{"formula": "Ba2SrAu", "sg": "Cmcm, orthorhombic", "xc": "DFT (r2SCAN)", "total magnetic moment per formula unit [μB]": 0.35}
{"formula": "Ba2CoO4", "sg": "Pnma, orthorhombic", "xc": "hybrid DFT (HSE06)", "total spin moment [μB per formula unit]": 0.00}
{"formula": "Li6VBr7Cl", "sg": "I4mm, tetragonal", "xc": "DFT (PBE)", "remark": "another spin order may be lower", "magnetic moment [μB/formula unit]": 3.0}
{"formula": "Cs2TiGe3O9", "sg": "P63/m", "xc": "r2SCAN+rVV10", "net moment [μB/formula unit]": 0.00}